DFT results

## hcp Kr (P6_3/mmc)
r2SCAN+D3(BJ) results
unit cell volume: 92.30 Å³
number of atoms in the cell: 2
volume per atom: 46.15 Å³

## trigonal RuNi2Si6 (P-3m1)
rVV10 results
unit cell volume: 128.8 Å³
number of atoms in the cell: 9
volume per atom: 14.31 Å³

## chalcopyrite MgSiAs2
DFT-r2SCAN results
unit cell volume: 374.2 Å³
number of formula units Z: 4

## tetragonal Al2AsP (P-4m2)
PBEsol+D3(BJ) results
unit cell volume: 84.45 Å³
number of formula units Z: 1

## Zr3(CN2)N3 (Pmmm)
DFT-r2SCAN results
unit cell volume (Z = 1): 128.5 Å³

## Y6SnGeC2 (Fm-3m)
DFT-PBEsol results
unit cell volume (40 atoms): 884.7 Å³

## Sr2AgAuO4 (C2/m)
r2SCAN+D4 results
unit cell volume (Z = 2): 247.6 Å³

## monoclinic Ca2TaN3 (C2/c)
HSEsol results
unit cell volume: 359.4 Å³
number of atoms in the cell: 24

## trigonal Co2AlSi2 (P-3m1)
DFT-r2SCAN results
unit cell volume (Z = 1): 60.17 Å³

## orthorhombic NbOsSi (Pnma)
DFT-r2SCAN results
unit cell volume: 178.9 Å³
number of formula units Z: 4

## ZnRh2O5 (Pmn21)
DFT-r2SCAN results
unit cell volume (16 atoms): 170.4 Å³
volume per atom: 10.65 Å³

## cubic Y2Ni6B (Fm-3m)
r2SCAN+rVV10 results
unit cell volume: 464.3 Å³
number of atoms in the cell: 36
volume per atom: 12.90 Å³

## triclinic C6H4F8N2O6 (P-1)
r2SCAN+D3(BJ) results
unit cell volume: 273.7 Å³
number of formula units Z: 1

## monoclinic CuSbTe (C2/m)
r2SCAN+rVV10 results
unit cell volume: 334.8 Å³
number of formula units Z: 4
volume per atom: 27.90 Å³

## MnSi2 (I4/mcm)
DFT-PBEsol results
unit cell volume: 146.7 Å³
number of atoms in the cell: 12
volume per atom: 12.22 Å³

## trigonal Sc4AsSe3 (P-3m1)
DFT-r2SCAN results
unit cell volume (Z = 1): 163.9 Å³
volume per atom: 20.49 Å³

## monoclinic KEuSiS4 (P2_1)
vdW-DF-cx results
unit cell volume (Z = 2): 344.7 Å³

## monoclinic Cs2AuCuSe2 (C2/m)
PET-OMAD-S (machine-learned potential) results
unit cell volume (12 atoms): 438.9 Å³

## cubic LiBaCl3 (Pm-3m)
r2SCAN+rVV10 results
unit cell volume: 112.4 Å³
number of formula units Z: 1

## tetragonal GaAl2N3 (I-4m2)
PET-OMAD-S (machine-learned potential) results
unit cell volume: 129.4 Å³
number of atoms in the cell: 12

## Lu2AsO2 (Ibam)
DFT-r2SCAN results
unit cell volume: 705.2 Å³
number of formula units Z: 8

## tetragonal AsIO4 (P4/n)
r2SCAN+D4 results
unit cell volume (12 atoms): 190.0 Å³

## orthorhombic ordered Zr0.25Ti0.75O2 (Cmmm)
rigid-ion Morse (force field) results
unit cell volume (24 atoms): 265.0 Å³

## trigonal TiMoN2 (P3m1)
DFT-r2SCAN results
unit cell volume: 47.65 Å³
number of formula units Z: 1

## tetragonal CsKMnCl4Br2 (I-4m2)
DFT-r2SCAN results
unit cell volume (Z = 2): 528.8 Å³

## tetragonal Ti2Cr (I4/mmm)
DFT (LDA) results
unit cell volume: 84.16 Å³
number of atoms in the cell: 6

## K4TiSe4 (P-43m)
PET-OMAD-S (machine-learned potential) results
unit cell volume (9 atoms): 287.1 Å³

## tetragonal MnNiAl2 (P4/mmm)
DFT-r2SCAN results
unit cell volume (Z = 1): 50.76 Å³
volume per atom: 12.69 Å³

## tetragonal Ba2Zn5Mn2As2Te4Se2 (P-4m2)
r2SCAN+rVV10 results
unit cell volume (Z = 1): 446.2 Å³

## zinc-blende AlSb
r2SCAN+rVV10 results
unit cell volume (Z = 4): 233.5 Å³

## monoclinic Na2CO3
DFT-HSE06 results
unit cell volume: 277.7 Å³
number of atoms in the cell: 24

## Sr2NbZrO6 (P4/mmm)
MACE-MPA-0 (machine-learned potential) results
unit cell volume: 141.9 Å³
number of atoms in the cell: 10
volume per atom: 14.19 Å³